DFT results

Crystal & Space group & Functional & Bulk modulus [GPa] \\
\hline
KTaSb2O6 & Pmm2 & r²SCAN & 55 \\
Fe2Al3Si & Fd-3m & r²SCAN & 135 \\